Within r²SCAN, Mg5Te4S (Immm) is found to have a shear modulus G of 36 GPa and a Young's modulus of 88 GPa.
Within HSE06 + SOC, holes in Mg(NO3)2 (Pa-3) (remark: The holes are so heavy that they may hop rather than move in bands, which the calculation assumes) is found to have a Seebeck coefficient (1e+18 cm⁻³ doping, 300 K) of 904 μV K⁻¹, a Seebeck coefficient (1e+19 cm⁻³ doping, 300 K) of 706 μV K⁻¹, a Seebeck coefficient (1e+20 cm⁻³ doping, 300 K) of 507 μV K⁻¹ and a Seebeck coefficient (1e+21 cm⁻³ doping, 300 K) of 307 μV K⁻¹.
Within r²SCAN, a (110)-oriented LiPtAl2 surface (Fm-3m) is found to have a surface energy per unit area of 1.28 J m⁻².
Li3Ga(BO3)2 (P-1) was studied in r²SCAN, where its C24 equals -28.9 GPa, its C25 equals -8.5 GPa, its C26 equals 12.7 GPa, its C34 equals -38.6 GPa, its C35 equals 0.6 GPa and its C36 equals 0.6 GPa.
Within r²SCAN, CdSeO4 (Pmn21) is found to have an energy above the convex hull of 8 meV atom⁻¹, an atomisation energy per atom of 3.48 eV atom⁻¹ and a mass density of 5.23 g/cm³.
Within r2SCAN+SOC, Ir2Sn2SeS (P-1) (4 + 4 superlattice) is found to have a mean atomic volume of 19.6 Å3/atom.
Y4Zr3O12 (P-1) was studied in HSE06, where its calculated minimum direct band gap equals 5.96 eV and its calculated band gap including spin-orbit coupling equals 5.83 eV.
ZnBeS2 (Pmc21) was studied in r²SCAN, where its max. longitudinal piezo coefficient e equals 0.06 C/m2, its longitudinal piezoelectric d constant maximised over direction equals 0.5 pC/N, its maximum shear piezoelectric response d_shear equals 0.9 pC/N, its magnitude of dh equals 0.5 pC/N, its piezoelectric voltage constant g33 maximized over crystal orientation equals 6.8 mV m/N and its highest electromechanical coupling constant K² (thickness mode) equals 0.0 %.
Ba2Cu2SbAs (P-6m2) was studied in r2SCAN+rVV10, where its mean atomic volume equals 26.8 Å3/atom.
Within time-dependent r2SCAN, MoRe5B2 (Amm2) is found to have a position of the main maximum of −Im(1/ε) in TD-DFT of 28.3 eV.
Within r²SCAN, Ga7AlAs2Sb6 (R3m) is found to have a mean atomic volume of 27.4 Å3/atom.
Within HSE06, a (100)-oriented C7H9Cl4Hg2NO surface (P-1) (H termination above Cl, O, H, Cl, C, H and HgC3H3, from the bulk band edges) is found to have an E_vac − E_VBM of 8.01 eV.
The (110) surface of Mn5Sn7 (I4mm) (ending in 2 Mn over MnSn3) was studied in r²SCAN, where its work function Φ equals 3.86 eV.
Within HSE06, ErPtSb (F-43m) is found to have an intrinsic electrical conductivity divided by the relaxation time at 600 K of 0.0059 ×10¹⁸ per Ω m s and an intrinsic electrical conductivity divided by the relaxation time at 900 K of 0.13 ×10¹⁸ per Ω m s.
Within rVV10, a substitutional vanadium impurity at the zirconium site (next to 4 S and 2 Te) in Hf2Zr2S7Te (Pm) (1 in 4) is found to have a DOS within ~0.4 eV of EF of 0.234 states/eV per atom, a degree of spin polarisation around EF of 53.17 %, a total spin moment per cell of 1.27 μB and a maximum site-projected spin moment of 1.287 μB.
Within r²SCAN, LiAg2PO4 (I-4) is found to have an oxygen electric field gradient (Vzz) of 8.20 ×10²¹ V/m², an EFG asymmetry parameter η at the O site of 0.08, an absolute value of the nuclear quadrupole coupling constant of oxygen of 5.08 MHz and a highest pure quadrupole resonance frequency of oxygen of 1.52 MHz.
amorphous Al53Mg47 oxynitride with 7% N was studied in r2SCAN+rVV10 (remark: a learned potential made the glass), where its electronic dielectric constant εel equals 2.88 and its ε(0) equals 9.27.
Within r2SCAN+U, Cu3MgFe2O8 (R-3m) (at 300 K) is found to have a median free path ℓ of the phonons that carry heat of 38 nm, a median group speed of heat-conducting phonon modes of 3.7 km s⁻¹ and a median heat-carrier lifetime of 8.8 ps.
Conduction electrons in AuN2Te (P-1) was studied in r2SCAN + SOC (remark: The undoped crystal's own electrons and holes change the coefficient by 10 μV/K or more up to 10¹⁸ per cm³ at 600 K and up to 10¹⁹ at 900 K, and the second set's often at heavier doping and lower temperature too. Those values hang on the gap, and on giving electrons and holes the same relaxation time. r2SCAN usually makes a gap too narrow. HSE06 gives these bands a gap of 1.13 eV), where its Seebeck coefficient (1e+18 cm⁻³ doping, 600 K) equals -690 μV K⁻¹, its Seebeck coefficient (1e+19 cm⁻³ doping, 600 K) equals -502 μV K⁻¹, its Seebeck coefficient (1e+20 cm⁻³ doping, 600 K) equals -305 μV K⁻¹ and its Seebeck coefficient (1e+21 cm⁻³ doping, 600 K) equals -118 μV K⁻¹.
Zr2TiCu (P4/mmm) (+1% biaxial strain in the (100) plane) was studied in r²SCAN, where its mean atomic volume equals 18.9 Å3/atom.
La2Pd2Ge (Immm) was studied in r²SCAN, where its formation energy per atom equals -0.91 eV atom⁻¹.
Within r2SCAN with HSE06 band edges, H_i in CsSi(P2O7)F (P21) is found to have an E(+/−) - E_VBM of 3.92 eV and an E_CBM - E(+/−) of 3.35 eV.
BaPd6Sb4 (P-6m2) was studied in r²SCAN (remark: metallic, and in good metals electrons carry most of the heat), where its B/G equals 3.49, its speed of longitudinal sound waves equals 4.00 km s⁻¹, its shear sound velocity equals 1.82 km s⁻¹, its mean sound velocity vm equals 2.05 km s⁻¹, its Debye temperature (ΘD) equals 224 K and its minimum lattice thermal conductivity κ_min equals 0.57 W/mK.
Within r2SCAN + SOC, Ru4Al3B2 (P4/mmm) (remark: The undoped crystal's own electrons and holes change the coefficient by 10 μV/K or more up to 10²¹ per cm³ at 300 K, up to 10²¹ at 600 K and up to 10²¹ at 900 K, and the second set's often at heavier doping and lower temperature too. Those values hang on the overlap, and on giving electrons and holes the same relaxation time. r2SCAN can close a real gap. HSE06 gives these bands no gap) is found to have an intrinsic S at 300 K of 0 μV K⁻¹, an intrinsic S at 600 K of 3 μV K⁻¹ and an intrinsic S at 900 K of 7 μV K⁻¹.
Within r²SCAN, MgIrAl (P-62m) is found to have a DOS at the Fermi level (SOC included) of 0.29 per eV per atom and an E_coh with spin-orbit coupling of 4.48 eV atom⁻¹.
a (111)-oriented Fe3As surface (Pm-3m) (8.3 Å film) was studied in PBEsol+DMFT, where its largest paramagnetic-state d-shell local moment at long times equals 1.969 μB, its largest instantaneous d-shell moment m_inst equals 2.429 μB and its mass enhancement m*/m equals 4.721.
C6H4Cl3N (P21) was studied in r2SCAN+rVV10, where its nearest-neighbour H–N distance equals 1.01 angstrom, its nearest-neighbour C–H distance equals 1.08 angstrom, its nearest-neighbour C–N distance equals 1.37 angstrom, its nearest-neighbour spacing d(C–C) equals 1.38 angstrom and its nearest-neighbour C–Cl distance equals 1.73 angstrom.
I4/mcm W5Si3(100) on Fm-3m TiC(100) was studied in r2SCAN+rVV10, where its work of separation W_sep equals 2.25 J m⁻², its shortest interfacial contact distance equals 2.19 angstrom and its contact potential equals -0.15 eV.
Within PET-OMAD-S (machine-learned potential), V7Mo2 (C2/m) is found to have a G_VRH of 29.13 GPa, a polycrystalline Young's modulus (Hill) of 82.99 GPa, a ν (Hill average) of 0.424, a longitudinal wave velocity of the polycrystalline aggregate of 5.426 km s⁻¹, a speed of sound (shear waves, polycrystal) of 1.968 km s⁻¹ and a Debye temperature from elastic wave velocities of 279.8 K.
Within HSE06, Ag2Br3 (C2/m) is found to have a calculated energy band gap of 0.00 eV.
Within r2SCAN+rVV10, F-43m ZnTe(110) on I-42d CdSnP2(101) is found to have a work of separation W_sep of 0.58 J m⁻², a shortest interfacial contact distance of 2.27 angstrom and an interface dipole barrier of -0.06 eV.
Within r²SCAN, Cu3NbO4 (I-42m) is found to have an absorption cross section per unit volume of a small sphere in water from 400 to 700 nm of 12 μm²/μm³ and an absorption cross section per unit volume of a small sphere in water from 700 to 1350 nm of 0.89 μm²/μm³.